First-principles data

With DFT-HSE06, we obtain for orthorhombic Tl3VO4 (Imm2, no. 44) a calculated smallest direct gap of 3.58 eV, a calculated Eg (with SOC) of 3.23 eV and a calculated Eg^dir (with SOC) of 3.44 eV.
With r²SCAN+rVV10, we obtain for trigonal CsPuSnI6 (P312, no. 149) a NN Pu–I separation of 3.10 Å, a NN Sn–I separation of 3.17 Å and a NN Cs–I separation of 3.76 Å.
Experimentally, VCoSb (C1_b half-Heusler, F-43m) has a saturation moment per atom of 0.06 μB. With DFT (LDA), we obtain for cubic VCoSb (F-43m, no. 216) (spin-parallel state) a total magnetic moment per atom of 0.32 μB per atom.
Calculations on monoclinic NbPd4Cu (C2/m, no. 12) with DFT-r2SCAN yield an interband ε2 at 0.5 eV of 47, an interband ε2 at 0.75 eV of 36, an interband ε2 at 1 eV of 35, an interband ε2 at 1.25 eV of 34, an interband ε2 at 1.5 eV of 33 and an interband ε2 at 2 eV of 29.
Calculations on tetragonal CsInPo2 (I4/mcm, no. 140) with r²SCAN+rVV10 yield a NN In–Po separation of 2.92 Å and a nearest-neighbour spacing d(Cs–Cs) of 3.81 Å.
Calculations on PbV6O11 (Cc) with r²SCAN+U yield a modulus of rigidity (G) of 76.8 GPa, a Young modulus of 200 GPa, a Poisson's ratio of 0.30, a ρ of 5.92 g/cm³, a K of 162 GPa and a universal anisotropy index A^U of 0.21.
Calculations on cubic Sr2NF (Fd-3m, no. 227) with DFT-r2SCAN yield an αe of 2.03, a binding energy of the electron polaron of 98 meV, an electron effective mass including polaronic renormalisation of 0.59 m_0 and a mean longitudinal optical phonon energy of 47 meV.
Calculations on monoclinic C2H2N6 (P2_1/c, no. 14) with r²SCAN+rVV10 yield an elastic constant C46 of -22.3 GPa.
With DFT-r2SCAN, we obtain for monoclinic Ti6FePd (C2/m, no. 12) a CIE 1976 lightness of 80, an a* coordinate in CIELAB color space of 1, a CIELAB b* of 0.00 and a chroma in the CIE L*a*b* colour space of 1.
Calculations on tetragonal Sc5Ni2Sb (I4/mcm, no. 140) with DFT-r2SCAN yield a net spin moment with SOC of 0.29 μB per formula unit.
With r²SCAN+rVV10 shifted to the HSE06 gap, we obtain for Ba4Bi2O (I4/mmm) a calculated absorption edge offset above Eg of 0.02 eV, a lowest photon energy with direct absorption coefficient α_dir ≥ 10 μm⁻¹ of 1.91 eV, an α_direct at λ = 589 nm of 15 per μm and an ideal solar cell efficiency for a 0.5 μm thick absorber with direct absorption only of 30.7 %.
With r²SCAN with HSE06 band edges, we obtain for interstitial Li in Gd2S3-type Y2O3 (Pnma) a trap level Et − Ev (0/+) of 4.26 eV and a trap depth Ec − Et (0/+) of 0.02 eV.
Calculations on rhombohedral ordered Cd0.25Zn0.75Se0.25Te0.75 (R3m, no. 160) with DFT-PBEsol yield a lowest q = 0 optical phonon frequency ν_opt (minus sign if imaginary) of 29.88 1/cm.
Calculations on a random solid solution of AgGa(Te1−xSx)2 (x = 0.625) (I-42d, no. 122) with DFT-HSE06 yield a calculated Eg (with SOC) of 1.40 eV.
With r²SCAN+rVV10, we obtain for monoclinic CuNiCoSnS4 (P2, no. 3) a maximum local magnetic moment of 2.17 μ_B, a magnetisation μ0M of 0.00 T and a ferromagnetic stabilization energy relative to the lowest competing magnetic order of -20 meV per magnetic atom.
With DFT-PBEsol, we obtain for Al substituting for Si (next to 3 Ge, 3 Mo, 2 Si and 2 Ta) in TaMo3Ge4Si4 (Pm) (1 in 8) a N(E) within ~0.4 eV of EF of 0.311 states/eV per atom.